Simulation summary

Q: What does r2SCAN give for AlGaO<sub>3</sub> [R32, #155]?
A: The rms displacement along one axis (O, 0 K) is 4.8 pm, the rms displacement along one axis (O, 300 K) is 6.0 pm, the rms displacement along one axis (Al, 0 K) is 4.2 pm, the rms displacement along one axis (Al, 300 K) is 5.6 pm, the rms displacement along one axis (Ga, 0 K) is 3.4 pm and the rms displacement along one axis (Ga, 300 K) is 5.6 pm.